First-principles data

## La1 Rh1 Zn1 (P-62m, no. 189)
DFT (r2SCAN) results
colour CIELAB (L*): 80
colour CIELAB (a*): -4
colour CIELAB (b*): 3
colour CIELAB (C*): 5

## S1 Zr3 (P6322, no. 182)
DFT (r2SCAN) results
shear modulus (Hill average): 39.78 GPa
Young's modulus (Hill average): 107.1 GPa
elastic constant C11: 166.6 GPa
elastic constant C12: 87.20 GPa
elastic constant C13: 94.89 GPa
elastic constant C33: 158.7 GPa

## Tm(OH)2Cl (P21/m), electrons
hybrid DFT (HSE06) results
highest power factor over relaxation time (300 K): 4.2 ×10¹⁰ W/(m K² s)
highest power factor over relaxation time (600 K): 12 ×10¹⁰ W/(m K² s)
highest power factor over relaxation time (900 K): 22 ×10¹⁰ W/(m K² s)

## Ge4 Ir1 La2 Ru1 (Amm2, no. 38)
DFT (r2SCAN) results
nearest neighbours (Ru–Ge): 2.39 Å
nearest neighbours (Ir–Ge): 2.41 Å
nearest neighbours (La–Ge): 3.26 Å

## Y3Zn2Al3 (Cmcm)
DFT (r2SCAN) results
states at the Fermi level per eV per atom of its element (Y 4d): 0.80
states at the Fermi level per eV per atom of its element (Zn 3d): 0.015
states at the Fermi level per eV per atom of its element (Al 3p): 0.28

## As1 Cu1 In2 S2 (100) (I-4m2, no. 119), 10.2 Å thick layer
MACE-MPA-0+D3(BJ) (machine-learned potential) results
surface energy: 0.65 J/m2

## SrCuGe (P63/mmc), -0.8% biaxial strain in the (11-20) plane
PET-MAD-S 1.6 (machine-learned potential) results
energy relative to the unstrained cell: 0.874 meV/atom
mean in-plane stress, positive in tension: -0.766 GPa

## Ga1 O1 Sc3 (P63/mmc, no. 194)
DFT (r2SCAN) results
colour CIELAB (L*): 71
colour CIELAB (a*): 1
colour CIELAB (b*): 1
colour CIELAB (C*): 1

## Cu2 S4 Si1 Sn1 (I-42m, no. 121), in the Cu2CoSiS4 lattice
DFT (r2SCAN) results
lowest optical phonon at the zone centre (negative if imaginary): -100.1 cm⁻¹

## amorphous S0.39Sb0.36Te0.25
r2SCAN+rVV10 results
remark: a learned potential made the glass
density: 4.801 g/cm³
Young's modulus: 19.346 GPa
mean bond length: 2.629 Å
formation energy: -0.123 eV/atom

## As1 Bi1 Ir2 Ti2 (Pm, no. 6), O dopant on an As site, Wyckoff position 1b at (0.12, 0.5, 0.88)
hybrid DFT (HSE06) results
transition level above valence band (-1/-2): 0.80 eV
transition level below conduction band (-1/-2): 0.44 eV
transition level above valence band (-2/-3): 0.89 eV
transition level below conduction band (-2/-3): 0.35 eV

## Sc4O3N (Pm-3m)
DFT (r2SCAN) results
mean Bader charge (Sc): 1.69 e
mean Bader charge (O): -1.57 e
mean Bader charge (N): -2.04 e